amorphous As20Te60S13Se7; r2SCAN+rVV10 (remark: a learned potential made the glass; this method failed its lab check; its conductivities tend to be low); diffuson thermal conductivity (Allen-Feldman) at 300 K 0.136 W/m·K; thermal diffusivity (300 K) 0.112 mm²/s
cubic CaS(100)/β-ZrMo2O8(001) junction; r2SCAN+rVV10; work of separation 0.648 J/m^2; smallest cross-interface atomic separation 2.26 Å; dipole-induced potential shift at the interface -0.851 eV
rhombohedral Al4C3(0001)/tetragonal ThOTe(001) junction; r2SCAN+rVV10; work of separation 0.384 J/m^2; smallest cross-interface atomic separation 3.02 Å; dipole-induced potential shift at the interface -0.695 eV
LaPdAl4 (Pmma); DFT-r2SCAN; small-sphere absorption in water over the 400–700 nm range 11 μm²/μm³; small-sphere absorption in water over the 700–1350 nm range 3.8 μm²/μm³
Sc2MgIn2 (P4/mbm); DFT-r2SCAN; volume 23.5 Å³/atom
Mg2Pt3O8 (C2/m), F on O's site, site 4i at 0.4 0 0.63; DFT-HSE06 (remark: further charges may be stable); charge-state transition level (1+/0) referenced to the VBM 1.43 eV; charge-state transition level (1+/0) under the CBM 1.61 eV; charge-state transition level (0/1-) referenced to the VBM 2.36 eV
BaSrCrO4 (P21/m); r2SCAN+U; volume 16.9 Å³/atom
diyttrium carbide electride, under biaxial strain of +0.8% in the (0001) plane; optB88-vdW; electronic DOS in a window of about ±0.2 eV centered on the Fermi energy 0.934 states/eV per atom; mean magnitude of the group velocity on the Fermi surface 2.093 10⁵ m/s; strain-induced change in total energy 1.599 meV atom⁻¹; average in-plane stress (tensile positive) 1.453 GPa
La4Se3S (Pm-3m); DFT-r2SCAN (remark: doubtful: the k-mesh, or the interpolation on it, may be too coarse); electronic DOS in a window of about ±0.2 eV centered on the Fermi energy 0.527 states/eV per atom
Y2Zn3Al (Imm2); DFT-r2SCAN; avg. Bader charge (Y) 1.63 e; avg. Bader charge (Zn) -1.17 e; avg. Bader charge (Al) 0.25 e
Mg4YPt2(001) surface (P42/mnm), 8.9 Å thin film; DFT-HSE06 (remark: doubtful: it includes the strain energy of another functional's geometry); surface energy σ 1.08 J/m^2
B19 MoRh; DFT-r2SCAN; compression modulus 287 GPa
Ti2I3Br (Pmn21); r2SCAN+U+rVV10; mean Ti Bader volume 13.5 Å³; mean I Bader volume 44.4 Å³; mean Br Bader volume 37.2 Å³
BaCuBiSe3 (P21/m); vdW-DF3-opt1 (remark: doubtful: it includes the strain energy of another functional's geometry); formation enthalpy -0.90 eV atom⁻¹
Sr2CoTaO6 (Fm-3m), vacancy on the oxygen sublattice; r2SCAN with HSE06 band edges (remark: further charges may be stable); ZPL position for electron capture by a center of charge +2 2.11 eV; relaxation energy E_rel (electron capture, initial charge +2) 0.65 eV; average phonon energy ⟨ħω⟩ for electron trapping at a defect of charge +2 73 meV; Huang–Rhys factor (lower bound) for electron capture in the +2 charge state 8.8; classical energy barrier to non-radiative electron capture by the defect in charge state +2 0.82 eV; E_em (radiative e⁻ capture, initial charge +2) 1.46 eV
Cs3AuTe (P21/m); r2SCAN+rVV10; calculated minimum direct band gap with spin-orbit coupling 1.09 eV
AgZnPO4 (silver zinc phosphate) (P21/c), zinc-on-silver antisite, in the growth limit that most favours this defect; r2SCAN with HSE06 band edges (remark: further charges may be stable); defect formation energy at mid-gap 1.04 eV
Rb2Tl3OsO6 (C2/m); DFT-r2SCAN; net magnetic moment μ 0.08 μ_B/atom
Hf2SnO (Fdd2); MS-PBEl; calculated VBM–CBM gap 0.00 eV
alpha-sodium cobalt oxide, at T = 300 K; r2SCAN+U; κ-weighted median phonon group velocity for transport along the least conductive direction 2.7 km/s; median phonon scattering time for heat-carrying modes in the direction of poorest heat conduction 16 ps
BeCdGe2P4 (I-4), at T = 300 K; DFT-r2SCAN; κ_L,a 21 W/m·K; lattice thermal conductivity κ_l in the b direction 21 W/m·K; c-axis phonon thermal conductivity k_ph 18 W/m·K
Ta2Ru5ZnB2 (P4/mbm); DFT-r2SCAN; calculated band gap including spin-orbit coupling 0.00 eV
NiIr4 (R-3m); DFT-r2SCAN; Ni quadrupolar asymmetry parameter η_Q 0.00
RbMgAuS2 (Cmme); DFT-HSE06; calculated smallest direct band-gap energy E_g,dir 2.95 eV; calculated band gap including spin-orbit coupling 2.76 eV; calculated minimum direct band gap with spin-orbit coupling 2.77 eV